{"formula": "C16H17IO3", "sg": "P-1", "xc": "r2SCAN + SOC", "r2SCAN+SOC band gap [eV]": 3.24}
{"formula": "Cs2KGaH6", "sg": "Fm-3m", "xc": "r2SCAN + SOC", "r2SCAN+SOC band gap [eV]": 2.33}
{"formula": "C5H9NO4", "sg": "Ibam", "xc": "r2SCAN + SOC", "r2SCAN+SOC band gap [eV]": 4.24}
{"formula": "C18H22N4O6", "sg": "P-1", "xc": "r2SCAN + SOC", "r2SCAN+SOC band gap [eV]": 3.22}
{"formula": "CsB7O10(OH)2", "sg": "C2/c", "xc": "r2SCAN + SOC", "r2SCAN+SOC band gap [eV]": 6.56}
{"formula": "C11H13N3O8", "sg": "P-1", "xc": "r2SCAN + SOC", "r2SCAN+SOC band gap [eV]": 2.91}
{"formula": "C7H8BiBr3Te", "sg": "P21/c", "xc": "r2SCAN + SOC", "r2SCAN+SOC band gap [eV]": 2.24}
{"formula": "NaAcO2", "sg": "I41/amd", "xc": "r2SCAN + SOC", "r2SCAN+SOC band gap [eV]": 2.41}
{"formula": "La2Pd2O5", "sg": "P42/m", "xc": "r2SCAN + SOC", "r2SCAN+SOC band gap [eV]": 1.45}
{"formula": "Rb2Y2HfS6", "sg": "C2/m", "xc": "r2SCAN + SOC", "r2SCAN+SOC band gap [eV]": 2.40}
{"formula": "RbAcS2", "sg": "R-3m", "xc": "r2SCAN + SOC", "r2SCAN+SOC band gap [eV]": 3.14}
{"formula": "NaAgCu2F8", "sg": "I-4", "xc": "r2SCAN + SOC", "r2SCAN+SOC band gap [eV]": 0.42}